Simulation summary

[DFT-r2SCAN] Co5B2P (space group I4/mcm): cell volume V (32 atoms) = 292.5 Å³
[PET-OMAD-S (machine-learned potential)] Cs2Sn4Cl5Br5 (space group Cm): cell volume V = 1003 Å³, number of atoms in the cell = 32, volume per atom = 31.36 Å³
[r2SCAN+D4] C2N4SeS (space group Pc): cell volume V (16 atoms) = 264.3 Å³
[CHGNet 0.3.0 (machine-learned potential)] NaRuO3 (space group R-3c): cell volume V (hexagonal axes) = 333.9 Å³, number of formula units Z = 6
[r2SCAN+rVV10] C13H8ClNO3 (space group P-1): cell volume V = 538.2 Å³, number of formula units Z = 2
[MACE-MPA-0 (machine-learned potential)] WPt2Si3 (space group Pmc21): cell volume V (12 atoms) = 177.4 Å³
[DFT-r2SCAN] Dy3Rh8Sb4 (space group Fm-3m): cell volume V (120 atoms) = 2154 Å³, volume per atom = 17.95 Å³
[r2SCAN+rVV10] Ge2AsTe4 (space group C2/m): cell volume V (Z = 2) = 391.4 Å³